First-principles data

DFT-PBEsol run on FeNi (Cmmm) (remark: another spin order may be lower) finished: net magnetisation per formula unit = 3.20 μ_B
r²SCAN+rVV10 run on Sc₂Ba₂O₅ (Ima2) finished: total spin moment per formula unit = 0.00 μB
r²SCANh run on BeMgTe₂ (I4̄2d) finished: net magnetisation per formula unit = 0.00 μ_B
vdW-DF3-opt2 run on Zr2H2O3 (R-3m) finished: net magnetisation per formula unit = 0.00 μ_B
BLYP run on B2 ZrCo (Pm-3m) finished: net moment = 0.93 μB/formula unit
DFT (r2SCAN) run on Ba₂SrC₃O₉ (P6₃mc) finished: magnetic moment = 0.00 μB/formula unit
r²SCAN+U run on VCrO₅ (P4/n) finished: total magnetic moment = 0.00 μB/formula unit
r²SCAN+U run on Ni₇Zn₂O₁₀ (C2/m) (remark: the magnetic order is undecided) finished: total spin moment = 0.00 μB/formula unit